Computed values

[r2SCAN] NdNi₄B (P6/mmm): Drude plasma frequency = 3.48 eV, √⟨v_F²⟩ = 4.10 ×10⁵ m/s, interconnect figure of merit ρλ = 17.3 ×10⁻¹⁶ Ω m², minimum unscreened plasma frequency = 2.59 eV, ωp,max = 4.79 eV, resistivity × MFP along the best axis = 9.45 ×10⁻¹⁶ Ω m²
[r2SCAN] Mg₂Ni₃Zn (P6₃/mmc): ρ = 6.00 g/cm^3, energy above the convex hull of competing phases = 2 meV atom⁻¹, cohesive energy per atom = 3.34 eV per atom, DOS(EF) = 0.69 per eV per atom
[r2SCAN] LiLu2IrO6 (P21/c): Ir spin moment magnitude (with SOC) = 0.70 Bohr magnetons
[HSE06] gamma-tungsten trioxide, -2% uniaxial strain along [100] (remark: doubtful: the cell isn't fully relaxed): computed bandgap = 2.99 eV [experiment: unstrained WO3 (monoclinic, P21/c): band gap = 2.8 eV]
[r2SCAN with hybrid band edges] interface between a-Al₀.₉Hf₀.₁O₁.₁₃N₀.₂₈ and GaN (remark: a learned potential made the glass): valence band offset (barrier for holes from GaN into Al₀.₉Hf₀.₁O₁.₁₃N₀.₂₈) = 0.602 eV
[r2SCAN shifted to the HSE06 gap] Na₂CdTiO₄ (I-4): index of refraction at 589 nm for light polarized perpendicular to the c-axis = 1.80, n (E ∥ c, λ = 589 nm) = 1.82
[r2SCAN] B11 TiAu: polycrystalline transverse sound velocity = 2.367 km/s, θD from elastic constants = 307.4 K
[r2SCAN] MgZnGe₂O₆ (C2/c): one-dimensional rms displacement of Mg atoms at 298 K = 0.075 Å, one-dimensional rms displacement of Zn atoms at 298 K = 0.087 Å, one-dimensional rms displacement of Ge atoms at 298 K = 0.065 Å, one-dimensional rms displacement of O atoms at 298 K = 0.080 Å
[r2SCAN+U+rVV10] NaTlFe₂Cl₈ (C2/m): Tl 6s electron count per atom (filled states) = 2.0, centroid of the occupied Tl 6s PDOS (E_VBM = 0) = -2.55 eV, Tl 6p electron count per atom (filled states) = 0.6, Fe 3d electron count per atom (filled states) = 5.8, centroid of the occupied Fe 3d PDOS (E_VBM = 0) = -5.32 eV, Cl 3p electron count per atom (filled states) = 5.5
[PBEsol] NbP2 (C2/m): formation enthalpy = -0.80 eV per atom
[r2SCAN with HSE06 band edges] chalcopyrite silver indium sulfide (I-42d), substitutional Sn impurity at the In site, in the growth that favours it most (remark: further charges may be stable): E_form at the VBM (q = +1) = -0.62 eV, E_form at the VBM (q = -1) = 2.55 eV
[HSE06] HfRhPtAu (Pmmm): lowest optical phonon frequency at Γ (imaginary shown as negative) = 97.22 cm^-1
[HSE06 + SOC] Zn₈TeSe₇ (F-43m), free holes: Seebeck coefficient α for a doping density of 1e+18/cm³ at 600 K = 583 uV/K, Seebeck coefficient α for a doping density of 1e+19/cm³ at 600 K = 386 uV/K, Seebeck coefficient α for a doping density of 1e+20/cm³ at 600 K = 200 uV/K, Seebeck coefficient α for a doping density of 1e+21/cm³ at 600 K = 70 uV/K
[optB86b-vdW] B2 thallium chloride: aggregate shear modulus = 12.0 GPa, isotropic modulus of elasticity E = 31.6 GPa, ν_iso = 0.315, C11 = 47.1 GPa, C12 = 19.1 GPa, C13 = 19.1 GPa [experiment: shear modulus = 9.43 GPa (CsCl type, 298 K, Hill average from single-crystal constants, ultrasonic pulse), Young's modulus = 24 GPa, Poisson's ratio = 0.324 (CsCl type, 298 K, Hill average from single-crystal constants, ultrasonic pulse), C11 = 40.1 GPa (single crystal), C12 = 15.3 GPa (single crystal)]
[r2SCAN+rVV10] AgGe₂Te₃ (Immm): bulk elastic modulus = 61 GPa
[r2SCAN] Y₃PdAl₃Si₂ (P-62m): Drude plasma frequency = 3.08 eV, √⟨v_F²⟩ = 4.38 ×10⁵ m/s, interconnect figure of merit ρλ = 24.3 ×10⁻¹⁶ Ω m², minimum unscreened plasma frequency = 2.71 eV, ωp,max = 3.26 eV, resistivity × MFP along the best axis = 21.8 ×10⁻¹⁶ Ω m²
[r2SCAN+rVV10] C₉H₁₂F₉OP (R3c): formation enthalpy = -0.92 eV per atom
[r2SCAN+rVV10] an amorphous solid of 50.0% C, 50.0% Si by atoms, at 2.86 g/cm³ (remark: a learned potential made the glass; this method failed its lab check; its conductivities tend to be low): kAF (T = 300 K) = 1.51 W m⁻¹ K⁻¹, heat diffusivity at 300 K = 0.712 mm²/s
[r2SCAN+rVV10] Sn₂Se₇ (P-31m), no spin: volume = 25.7 Å^3/atom
[r2SCAN+rVV10 shifted to the HSE06 gap] K₂Y₂US₆ (C2/m): refractive index along c* at a wavelength of 589 nm = 2.01, principal refractive index at 589 nm (5° from a) = 2.19, RI at 589 nm (vibration direction 5° from b) = 2.19
[r2SCAN+rVV10] InPS₄ (P2₁/c): shortest P–S bond length = 2.05 Å, shortest In–S bond length = 2.47 Å
[r2SCAN+rVV10] MgHgSe2 (I-42d): rigidity modulus = 14.7 GPa, modulus of elasticity = 40.2 GPa, negative ratio of transverse to axial strain = 0.37, ρ = 5.79 g/cm^3, incompressibility K = 51.5 GPa, universal elastic anisotropy index = 1.3
[r2SCAN+rVV10 with HSE06 band edges] monoclinic Sc₂Si₂O₇(010) grown on cubic Mg₂Sn(111): valence-band edge of Sc₂Si₂O₇ above that of Mg₂Sn = -5.17 eV, conduction-band edge of Sc₂Si₂O₇ above that of Mg₂Sn = 1.18 eV
[r2SCAN] CaNi₂Ga₂ (I4/mmm): orbital-resolved DOS at EF for Ca 3d (eV⁻¹ per Ca atom) = 0.33, orbital-resolved DOS at EF for Ni 3d (eV⁻¹ per Ni atom) = 0.46, orbital-resolved DOS at EF for Ga 4s (eV⁻¹ per Ga atom) = 0.047, orbital-resolved DOS at EF for Ga 4p (eV⁻¹ per Ga atom) = 0.43